DFT results

r2SCAN+rVV10 run on PbCe2Cl2 (space group P-3m1, no. 164) finished: effective mass of electrons = 3.60 m0
DFT-r2SCAN run on CdHgZn4Se6 (space group P3m1, no. 156) finished: effective mass of electrons = 0.09 m0